Computed values

compound & space group & functional & R(450 nm) [%] & R(550 nm) [%] & R(633 nm) [%] & R(650 nm) [%] \\
\hline
La2MgAlO6 & R-3 & r2SCAN & 7 & 4 & 5 & 5 \\
LaIrSn & Pnma & r2SCAN & 45 & 42 & 48 & 49 \\